crystal; space group; method; remark; result
Mg₂La₂Sb₂N; I4/mmm; r²SCAN; -; unit cell volume (14 atoms) 338.2 Å³
Cr₅AlSi₄; P4/mmm; r²SCAN; -; unit cell volume (Z = 1) 123.8 Å³
33R-SiC; R3m; MEAM (force field); -; unit cell volume (hexagonal axes, Z = 33) 683.2 Å³
Sn₂Ge₅Pb; P3m1; GGA-PBEsol; -; "unit cell volume 220.8 Å³; number of atoms in the cell 8; volume per atom 27.60 Å³"
Co₂TiWO₈; Amm2; GGA-PBE; not the ground state; "unit cell volume 317.0 Å³; number of atoms in the cell 24"
NaKHgTe; F4̄3m; r²SCAN; -; "unit cell volume (Z = 4) 506.6 Å³; volume per atom 31.66 Å³"
beta-Ti₃Au; -; WC; -; "unit cell volume (Z = 2) 128.6 Å³; volume per atom 16.07 Å³"
ScCuSe₂; R3̄m; vdW-DF-cx; -; "cell volume V (hexagonal axes) 298.6 Å³; number of formula units Z 3"
MgNi3C; Pm-3m; revPBE+D3; -; "unit cell volume (5 atoms) 53.25 Å³; volume per atom 10.65 Å³"
Be4MnO5; Pmn21; r2SCAN+U; -; "unit cell volume (20 atoms) 155.6 Å³; volume per atom 7.780 Å³"
Ag2PtZn; P4/mmm; GGA-PBEsol; -; "conventional cell volume 62.03 Å³; number of formula units Z 1; volume per atom 15.51 Å³"
Sr2CuFeO4; P4/mmm; r2SCAN+rVV10; -; "unit-cell volume (8 atoms) 116.3 Å³; volume per atom 14.54 Å³"
K2NiF4-type Ba₂SnO₄; -; DFT-LDA; -; "unit cell volume (Z = 2) 221.0 Å³; volume per atom 15.78 Å³"
Se₂S; C2; PBE+D3(BJ); -; volume of the conventional unit cell (Z = 2) 141.2 Å³
Sr₂PCl; R3̄m; GGA-PBEsol; -; unit cell volume (hexagonal axes, Z = 3) 348.5 Å³
Lu₂SbBi; R3̄m; PET-OMat-S (machine-learned potential); -; "volume of the unit cell (hexagonal axes) 352.2 Å³; number of atoms in the cell 12"
LuNiPb; P63mc; GGA-PBEsol; -; "unit cell volume 119.3 Å³; number of atoms in the cell 6; volume per atom 19.88 Å³"
PbCd5Te6; R3; PET-OMAD-S (machine-learned potential); -; "cell volume V (hexagonal axes) 1296 Å³; number of atoms in the cell 36; volume per atom 36.00 Å³"
Sc4RuAg3; P4/mmm; GGA-PBEsol; -; "cell volume V 147.6 Å³; number of formula units Z 1; volume per atom 18.45 Å³"
hexagonal C40 TiSi₂; -; GGA-PBEsol; -; "volume of the conventional unit cell 124.8 Å³; number of formula units Z 3"
AgCuCl6; P312; GGA-PBEsol; -; volume of the conventional unit cell (Z = 1) 163.6 Å³
InAl2AsSb2; P3m1; MS2; -; "cell volume V (Z = 1) 172.8 Å³; volume per atom 28.80 Å³"
Sc3SiN; Pm-3m; GGA-PBE; -; "cell volume 81.85 Å³; number of formula units Z 1; volume per atom 16.37 Å³"
ordered AuPSe₀.₅S₁.₅; P1; rVV10; -; "volume of the conventional unit cell (8 atoms) 184.4 Å³; volume per atom 23.06 Å³"